Simulation summary

hexagonal PbMgSSe [P-6m2, no. 187] by DFT-HSE06 → computed largest energy gap near the Fermi level 1.173 eV, computed energy separation between the highest filled and lowest empty states 1.173 eV
CdZnO2 [Pna21] by r2SCAN + spin-orbit coupling (remark: The undoped crystal's own electrons and holes change the coefficient by 10 μV/K or more up to 10¹⁹ per cm³ at 600 K and up to 10²⁰ at 900 K, and the second set's often at heavier doping and lower temperature too. Those values, of which some even have their sign reversed, hang on the gap, and on giving electrons and holes the same relaxation time. r2SCAN usually makes a gap too narrow. HSE06 gives these bands a gap of 1.59 eV) → relaxation-time-normalized electrical conductivity of the undoped crystal at 300 K 0.00024 ×10¹⁸ per Ω m s, relaxation-time-normalized electrical conductivity of the undoped crystal at 600 K 0.067 ×10¹⁸ per Ω m s, relaxation-time-normalized electrical conductivity of the undoped crystal at 900 K 0.52 ×10¹⁸ per Ω m s